First-principles data

We ran r2SCAN+rVV10 on CeTeI (Pmmn, no. 59) and found that its m*<sub>e</sub> (∥ layers) is 14 m₀, its electron DOS mass m<sub>de</sub> is 17 m₀, its effective density of states in the conduction band at room temperature is 1.8e+21 per cm³, its splitting between the lowest CB and the next like-spin CB is 0.00 eV, its hole DOS mass m<sub>dh</sub> is 32 m₀ and its valence-band effective DOS at room temperature is 4.5e+21 per cm³.
We ran r2SCAN+rVV10 on SnCdCl<sub>4</sub> (P2/m, no. 10) and found that its m*<sub>e</sub> (∥ layers) is 0.50 m₀, its electron DOS mass m<sub>de</sub> is 1.3 m₀, its effective density of states in the conduction band at room temperature is 3.9e+19 per cm³, its energy offset of the second conduction band from the first is 0.25 eV, its hole mass is 2.0 m₀ and its m<sub>h</sub>* (∥ layers) is 1.5 m₀.
When C<sub>30</sub>H<sub>22</sub>Co<sub>2</sub>N<sub>4</sub>O<sub>10</sub> (P-1, no. 2) is calculated with r2SCAN+rVV10, the m*<sub>e</sub> (∥ layers) is 1.5 m₀, the electron DOS mass m<sub>de</sub> is 2.4 m₀, the effective density of states in the conduction band at room temperature is 9.6e+19 per cm³, the splitting between the lowest CB and the next like-spin CB is 0.34 eV, the energy of the opposite-spin conduction band minimum above the CBM is 0.13 eV and the hole DOS mass m<sub>dh</sub> is 13 m₀.
We ran r2SCAN+U+rVV10 on CrFeO<sub>2</sub>Br<sub>2</sub> (Pmm2, no. 25) and found that its m*<sub>e</sub> (∥ layers) is 1.5 m₀, its electron DOS mass m<sub>de</sub> is 4.1 m₀, its effective density of states in the conduction band at room temperature is 2.1e+20 per cm³, its splitting between the lowest CB and the next like-spin CB is 0.20 eV, its energy of the opposite-spin conduction band minimum above the CBM is 0.05 eV and its hole mass is 1.3 m₀.
When HgSb<sub>2</sub>S<sub>4</sub> (C2/m, no. 12) is calculated with r2SCAN+rVV10, the m*<sub>e</sub> (∥ layers) is 0.44 m₀, the electron DOS mass m<sub>de</sub> is 0.41 m₀, the effective density of states in the conduction band at room temperature is 6.6e+18 per cm³, the energy offset of the second conduction band from the first is 0.46 eV, the hole mass is 1.2 m₀ and the m<sub>h</sub>* (∥ layers) is 1.2 m₀.
We ran r2SCAN+rVV10 on ordered Hf<sub>0.5</sub>Ti<sub>0.5</sub>S<sub>2</sub> (P2/m, no. 10) and found that its m*<sub>e</sub> (∥ layers) is 0.59 m₀, its electron DOS mass m<sub>de</sub> is 1.5 m₀, its effective density of states in the conduction band at room temperature is 4.7e+19 per cm³, its energy offset of the second conduction band from the first is 0.09 eV, its hole mass is 0.65 m₀ and its m<sub>h</sub>* (∥ layers) is 2.0 m₀.
When In<sub>2</sub>PbI<sub>2</sub>Cl<sub>2</sub> (C2/m, no. 12) is calculated with r2SCAN+rVV10, the m*<sub>e</sub> (∥ layers) is 0.55 m₀, the electron DOS mass m<sub>de</sub> is 1.1 m₀, the effective density of states in the conduction band at room temperature is 2.7e+19 per cm³, the energy offset of the second conduction band from the first is 1.20 eV, the hole mass is 0.56 m₀ and the m<sub>h</sub>* (∥ layers) is 0.47 m₀.
We ran r2SCAN+rVV10 on Zn4(P2Se6)3 (C2/m) and found that its m*<sub>e</sub> (∥ layers) is 1.4 m₀, its electron DOS mass m<sub>de</sub> is 1.8 m₀, its effective density of states in the conduction band at room temperature is 6.2e+19 per cm³, its energy offset of the second conduction band from the first is 0.20 eV, its hole mass is 1.2 m₀ and its m<sub>h</sub>* (∥ layers) is 0.92 m₀.
We ran r2SCAN+rVV10 on SnZrTe<sub>4</sub> (Cmc2<sub>1</sub>, no. 36) and found that its m*<sub>e</sub> (∥ layers) is 0.41 m₀, its electron DOS mass m<sub>de</sub> is 0.78 m₀, its effective density of states in the conduction band at room temperature is 1.7e+19 per cm³, its energy offset of the second conduction band from the first is 0.00 eV, its hole mass is 0.44 m₀ and its m<sub>h</sub>* (∥ layers) is 0.36 m₀.
When LaNI (C2/m, no. 12) is calculated with r2SCAN+rVV10, the m*<sub>e</sub> (∥ layers) is 1.1 m₀, the electron DOS mass m<sub>de</sub> is 2.9 m₀, the effective density of states in the conduction band at room temperature is 1.3e+20 per cm³, the energy offset of the second conduction band from the first is 1.20 eV, the hole mass is 0.88 m₀ and the m<sub>h</sub>* (∥ layers) is 0.60 m₀.
We ran r2SCAN+rVV10 on In<sub>2</sub>ZnTeS<sub>3</sub> (P2/m, no. 10) and found that its m*<sub>e</sub> (∥ layers) is 0.24 m₀, its electron DOS mass m<sub>de</sub> is 0.23 m₀, its effective density of states in the conduction band at room temperature is 2.8e+18 per cm³, its energy offset of the second conduction band from the first is 0.09 eV, its hole mass is 0.49 m₀ and its m<sub>h</sub>* (∥ layers) is 0.32 m₀.
We ran r2SCAN+rVV10 on C<sub>14</sub>H<sub>10</sub>CdN<sub>12</sub>S<sub>2</sub> (P2<sub>1</sub>/c, no. 14) and found that its m*<sub>e</sub> (∥ layers) is 11 m₀, its electron DOS mass m<sub>de</sub> is 12 m₀, its effective density of states in the conduction band at room temperature is 1e+21 per cm³, its energy offset of the second conduction band from the first is 0.00 eV, its hole mass is 4.2 m₀ and its m<sub>h</sub>* (∥ layers) is 2.8 m₀.